Simulation summary

* tetragonal Al$_2$AsP (P$\bar{4}$m2), conduction-band electrons: HSE06 with spin–orbit coupling S (600 K, doping 1e+18 cm⁻³) -443 μV K⁻¹, S (600 K, doping 1e+19 cm⁻³) -252 μV K⁻¹, S (600 K, doping 1e+20 cm⁻³) -113 μV K⁻¹